First-principles data

Crystal  Symmetry  Functional  Result
VWRu  #129  r²SCAN  electric field gradient V<sub>zz</sub> at V 0.55 ×10²¹ V/m²; asymmetry parameter of the electric field gradient at V 0.00; magnitude of the V quadrupole coupling constant 0.696 MHz; highest pure quadrupole resonance frequency of vanadium 0.149 MHz; electric field gradient V<sub>zz</sub> at W 9.23 ×10²¹ V/m²; asymmetry parameter of the electric field gradient at W 0.00
LaScZn<sub>2</sub>  #123  r²SCAN  electric field gradient V<sub>zz</sub> at La -13.8 ×10²¹ V/m²; asymmetry parameter of the electric field gradient at La 0.00; magnitude of the La quadrupole coupling constant 69.0 MHz; highest pure quadrupole resonance frequency of lanthanum 14.8 MHz; electric field gradient V<sub>zz</sub> at Sc 2.17 ×10²¹ V/m²; asymmetry parameter of the electric field gradient at Sc 0.00
Ca<sub>2</sub>Au<sub>3</sub>Ga  #25  r²SCAN  electric field gradient V<sub>zz</sub> at Ga 12.7 ×10²¹ V/m²; asymmetry parameter of the electric field gradient at Ga 0.09; magnitude of the Ga quadrupole coupling constant 52.7 MHz; highest pure quadrupole resonance frequency of gallium 26.4 MHz
Rb<sub>2</sub>AgSb  #63  r²SCAN+rVV10  electric field gradient V<sub>zz</sub> at Sb -9.20 ×10²¹ V/m²; asymmetry parameter of the electric field gradient at Sb 0.71; magnitude of the Sb quadrupole coupling constant 121 MHz; highest pure quadrupole resonance frequency of antimony 33.5 MHz